r²SCAN run on intermetallic La3Ni4Sn4 in Immm finished: energy above hull = 34 meV/atom, cohesive energy = 4.53 eV/atom, states at Fermi level = 0.74 per eV per atom, unenhanced Sommerfeld coefficient = 19.2 mJ/(mol K²), density = 7.47 g/cm³, formation energy with spin-orbit coupling = -0.587 eV/atom
r²SCAN run on CaCu2In in Pnma finished: energy above hull = 96 meV/atom, cohesive energy = 3.28 eV/atom, states at Fermi level = 0.30 per eV per atom, unenhanced Sommerfeld coefficient = 2.84 mJ/(mol K²), density = 5.78 g/cm³
r²SCAN run on intermetallic MnCu15Au4 in P4/mmm finished: energy above hull = 25 meV/atom, cohesive energy = 3.80 eV/atom, states at Fermi level = 0.30 per eV per atom, unenhanced Sommerfeld coefficient = 14.4 mJ/(mol K²), density = 11.58 g/cm³, formation energy with spin-orbit coupling = -0.047 eV/atom
r²SCAN run on Ag4CuTe3Se8 in C2/m finished: energy above hull = 76 meV/atom, cohesive energy = 2.66 eV/atom, states at Fermi level = 0.50 per eV per atom, unenhanced Sommerfeld coefficient = 18.7 mJ/(mol K²), density = 6.73 g/cm³, formation energy with spin-orbit coupling = -0.012 eV/atom
r²SCAN run on intermetallic LaPdAg in Pnma finished: energy above hull = 0.0 meV/atom, cohesive energy = 4.27 eV/atom, states at Fermi level = 0.48 per eV per atom, unenhanced Sommerfeld coefficient = 3.39 mJ/(mol K²), density = 8.62 g/cm³
r²SCAN run on CuSe in F-43m finished: energy above hull = 15 meV/atom, cohesive energy = 3.40 eV/atom, states at Fermi level = 0.81 per eV per atom, unenhanced Sommerfeld coefficient = 3.82 mJ/(mol K²), density = 5.88 g/cm³; vs measured: CuSe (P63/mmc): cohesive energy = 603 kJ/mol (heats of formation); CuSe (klockmannite, P63/mmc): density = 6.122 g/cm³ (298 K, X-ray density)
r²SCAN run on intermetallic V2Fe3Ru3 in R3m finished: energy above hull = 15 meV/atom, cohesive energy = 5.46 eV/atom, states at Fermi level = 0.22 per eV per atom, unenhanced Sommerfeld coefficient = 4.16 mJ/(mol K²), density = 9.17 g/cm³
r²SCAN run on intermetallic Sr3Pt2Cu4 in C2/m finished: energy above hull = 55 meV/atom, cohesive energy = 3.99 eV/atom, states at Fermi level = 0.32 per eV per atom, unenhanced Sommerfeld coefficient = 6.75 mJ/(mol K²), density = 7.55 g/cm³, formation energy with spin-orbit coupling = -0.370 eV/atom